Simulation summary

r2SCAN shifted to the HSE06 gap predicts that monoclinic ThLi2K2O4 (space group C2/m) has a direct absorption onset at α = 1 μm⁻¹ of 5.63 eV, a computed optical absorption onset relative to E_g of 0.54 eV, a direct absorption onset at α = 10 μm⁻¹ of 6.45 eV, a direct contribution to the absorption coefficient at 589 nm of 0.00 per μm and a maximum theoretical PV efficiency for a 0.5-micrometer-thick absorber (direct absorption only) of 0.0 %.
HSE06 predicts that the O_i defect in thortveitite-type Sc2Ge2O7 (space group C2/m) (remark: The perfect crystal gains by a distortion that a defect or a carrier set off in another calculation, so it is probably unstable at 0 K, and these numbers are for the undistorted form) has an ε(0/2-) − E_v of 2.35 eV and an E_c − ε(0/2-) of 3.98 eV.
r2SCAN+rVV10 gives the (100) surface of CH3NH3AsO2·H2O (space group P21) (ending in half a plane of H over half a plane of H, C (out of CN), N (out of CN), half a plane of H, half a plane of H and O, from the bulk band edges) a surface EA of -0.11 eV.
HSE06 predicts that Nb4Mn4Ni4Tl3Ga (space group P-43m) (on the lattice of Nb4Mn4Ni4Al3Ga) has a computed band gap of 0.00 eV.
r2SCAN shifted to the HSE06 gap predicts that LaYF6 (space group P42/m) has a direct absorption onset at α = 1 μm⁻¹ of 9.45 eV, a computed optical absorption onset relative to E_g of 0.10 eV, a direct absorption onset at α = 10 μm⁻¹ of 9.69 eV, a direct contribution to the absorption coefficient at 589 nm of 0.00 per μm and a maximum theoretical PV efficiency for a 0.5-micrometer-thick absorber (direct absorption only) of 0.0 %.
r2SCAN predicts that TiGa2 (space group Cmmm) has a shear modulus of 74.6 GPa, a Young's modulus E of 184 GPa, a Poisson's ratio ν of 0.23, a D_calc of 6.72 g cm⁻³, a bulk modulus (K) of 115 GPa and a universal anisotropy index (5G_V/G_R + K_V/K_R − 6) of 0.06.
r2SCAN+rVV10 gives triclinic C19H8AuCl10Tl (space group P-1) an E_hull of 294 meV/atom, a cohesive energy E_c of 4.78 eV atom⁻¹, a D_calc of 2.82 g cm⁻³ and a DFT+SOC formation energy of -0.044 eV atom⁻¹.
r2SCAN predicts that orthorhombic Y3SiS2 (space group Immm) has an atomic volume of 22.6 Å^3/atom.